F on the O site (F_O) in rhombohedral NdBa₂SbO₆ (R-3) (under the most favorable growth conditions for the defect) was studied in r2SCAN with HSE06 band edges, where its formation energy with Fermi level at valence band top (charge +1) equals -2.14 eV, its formation energy with Fermi level at valence band top (charge 0) equals 2.46 eV and its formation energy with Fermi level at valence band top (charge -1) equals 6.20 eV.

Er on Si's site in diamond cubic Si (Fd-3m) (in the growth that favours it most) was studied in r2SCAN with HSE06 band edges, where its formation energy with Fermi level at valence band top (charge 0) equals 4.10 eV and its formation energy with Fermi level at valence band top (charge -1) equals 4.85 eV.

Within r2SCAN with HSE06 band edges, a Cu-site vacancy (V_Cu) in monoclinic Cu₂SiS₃ (Wyckoff position 4a at (0, 0.09, 0), chemical potentials most favourable to the defect) is found to have a formation energy with Fermi level at valence band top (charge 0) of 1.09 eV and a formation energy with Fermi level at valence band top (charge -1) of 1.22 eV.

Fe on the Ag site (Fe_Ag) in orthorhombic thallium silver telluride TlAgTe (Pnma) (under the most favorable growth conditions for the defect) was studied in r2SCAN+rVV10 with HSE06 band edges, where its formation energy with Fermi level at valence band top (charge +2) equals 0.14 eV, its formation energy with Fermi level at valence band top (charge +1) equals 0.24 eV, its formation energy with Fermi level at valence band top (charge 0) equals 1.06 eV, its formation energy with Fermi level at valence band top (charge -1) equals 2.52 eV and its formation energy with Fermi level at valence band top (charge -2) equals 4.03 eV.

Na on K's site in KNa2P3O9 (P-1) (in the growth that favours it most) was studied in r2SCAN with HSE06 band edges, where its formation energy with Fermi level at valence band top (charge 0) equals 0.20 eV.

H in an interstitial position (Hᵢ) in trigonal Mg₂SiO₄ (P-3m1) (under the most favorable growth conditions for the defect) was studied in r2SCAN with HSE06 band edges, where its formation energy with Fermi level at valence band top (charge +1) equals -1.75 eV and its formation energy with Fermi level at valence band top (charge -1) equals 7.73 eV.

Within r2SCAN with HSE06 band edges, H in an interstitial position (Hᵢ) in orthorhombic magnesium zinc sulfide MgZnS₂ (Pmc2₁) (under the most favorable growth conditions for the defect) is found to have a formation energy with Fermi level at valence band top (charge +1) of -0.12 eV, a formation energy with Fermi level at valence band top (charge 0) of 2.89 eV and a formation energy with Fermi level at valence band top (charge -1) of 4.54 eV.

Within r2SCAN with HSE06 band edges, N on the O site (N_O) in mazorite (Ba₃P₂O₈) (18h position, fractional coordinates 0.15, 0.85, 0.57, optimal growth conditions for forming this defect) is found to have a formation energy with Fermi level at valence band top (charge +1) of 0.69 eV, a formation energy with Fermi level at valence band top (charge 0) of 1.93 eV and a formation energy with Fermi level at valence band top (charge -1) of 4.75 eV.

Within r2SCAN with HSE06 band edges, Ca on the Na site (Ca_Na) in cubic sodium platinum hydride Na₂PtH₆ (Fm-3m) (reservoirs: phases into which the host would decompose) is found to have a formation energy with Fermi level at valence band top (charge +1) of -3.48 eV and a formation energy with Fermi level at valence band top (charge 0) of 0.99 eV.

Within r2SCAN+rVV10 with HSE06 band edges, In vacancy in AgInP2Se6 (P-31c) (in the growth that favours it most) is found to have a formation energy with Fermi level at valence band top (charge -2) of 2.35 eV and a formation energy with Fermi level at valence band top (charge -3) of 3.69 eV.

Cl on the S site (Cl_S) in tetragonal barium sulfide BaS₃ (P-42₁m) (Wyckoff position 4e (0.18, 0.68, 0.48), at the chemical potential limit most favorable to the defect) was studied in r2SCAN+rVV10 with HSE06 band edges, where its formation energy with Fermi level at valence band top (charge +1) equals 0.72 eV, its formation energy with Fermi level at valence band top (charge 0) equals 1.09 eV and its formation energy with Fermi level at valence band top (charge -1) equals 2.27 eV.

Within r2SCAN with HSE06 band edges, Se on the As site (Se_As) in cubic platinum arsenide PtAs₂ (Pa-3) (under the most favorable growth conditions for the defect) (remark: further charges may be stable) is found to have a formation energy with Fermi level at valence band top (charge +1) of -0.26 eV and a formation energy with Fermi level at valence band top (charge 0) of 0.34 eV.